## beta-Mg2P2O7 in C2/m
HSE06 hybrid DFT results
unit cell volume (22 atoms): 235.4 Å³

## Br8 Cs1 Ge2 Mn1 in P1̄, #2
r²SCAN+U+rVV10 results
unit cell volume (Z = 1): 395.4 Å³

## Al5 Ga1 O9 in P3̄, #147
r2SCAN meta-GGA results
unit cell volume: 260.7 Å³
number of formula units Z: 2
volume per atom: 8.690 Å³

## Au2 Ga1 In1 Se4 in I4̄2m, #121
r2SCAN meta-GGA results
unit cell volume (16 atoms): 417.3 Å³

## LaOF in F-43m
r²SCAN+rVV10 results
unit cell volume: 187.2 Å³
number of atoms in the cell: 12

## Heusler TaRu2Al in Fm-3m
DFT-LDA results
unit cell volume: 226.2 Å³
number of formula units Z: 4
volume per atom: 14.14 Å³

## Cd2SiGeP4 in I-4
r2SCAN meta-GGA results
unit cell volume: 349.5 Å³
number of formula units Z: 2
volume per atom: 21.84 Å³

## Bi1 Ge1 Se3 in R3̄, #148
r²SCAN+D3(BJ) results
unit cell volume (hexagonal axes): 834.7 Å³
number of formula units Z: 6
volume per atom: 27.82 Å³